Calculated properties

r2SCAN+rVV10 gives Fm-3m LaS(100) on I-42d AgAlS2(101) a shortest film–substrate distance of 2.73 Å and an interface dipole potential step ΔV of -2.68 eV. r2SCAN+rVV10 gives HoTe (100) (Fm-3m)/MnO (100) (Fm-3m) a shortest film–substrate distance of 2.30 Å and an interface dipole potential step ΔV of 1.12 eV.